Simulation summary

compound  space group  method  DOS within ~0.2 eV of E<sub>F</sub> [states/eV per atom]
Lu4ScTl5  P4/mmm  TPSS  0.859